Calculations on Heusler FeCo2In with revPBE yield a total spin moment of 5.31 μB/formula unit.
With r²SCAN, we obtain for Ba2NiCoN2 (Pmmm) a total spin moment of 0.00 μB/formula unit.
Calculations on ZnGeAsP (I212121) with HSE06 yield a total spin moment of 0.00 μB/formula unit.
With r²SCAN, we obtain for MoRu (Pm-3m) (remark: another spin order may be lower) a total spin moment of 1.28 μB/formula unit.